formula, space group, functional, result
Sc2CoFeO6, R3, DFT (PBE), cell volume (hexagonal axes) 304.5 Å³; number of atoms in the cell 30; volume per atom 10.15 Å³
tetragonal aluminum gallium phosphide AlGaP2, P-4m2, DFT-LDA, volume of the conventional unit cell 80.14 Å³; number of formula units Z 1
Li2GeF6, P-31m, optB88-vdW, unit-cell volume 89.89 Å³; number of formula units Z 1; volume per atom 9.987 Å³
monoclinic BaAgAuSiTe4, C2, r2SCAN+rVV10, volume of the conventional unit cell (Z = 2) 511.4 Å³
orthorhombic barium rhodium gallium phosphide BaRh2GaP, Fmm2, PET-OMat-S (machine-learned potential), volume of the conventional unit cell 425.2 Å³; number of formula units Z 4
tetragonal zirconium cadmium antimonide ZrCd2Sb, I-4m2, DFT (PBEsol), conventional cell volume 170.7 Å³; number of formula units Z 2; volume per atom 21.34 Å³
SnSi2, C2/m, r2SCAN meta-GGA, unit cell volume 580.7 Å³; number of formula units Z 8; volume per atom 24.20 Å³
trigonal Be6S5O, P31m, HSE06 hybrid DFT, unit-cell volume (12 atoms) 153.7 Å³
trigonal Ti3Nb2CN4, P-3m1, r2SCAN meta-GGA, unit cell volume 100.5 Å³; number of formula units Z 1
Zn2PSe2S, C2/m, HSE06 hybrid DFT, volume of the conventional unit cell (24 atoms) 605.0 Å³
cubic Ta-Mo-Zn compound TaMoZn4, F-43m, rMS-RPBEl, cell volume V 337.6 Å³; number of atoms in the cell 24; volume per atom 14.07 Å³
monoclinic MoCoGeAs, P21/m, r2SCAN meta-GGA, unit cell volume 117.6 Å³; number of atoms in the cell 8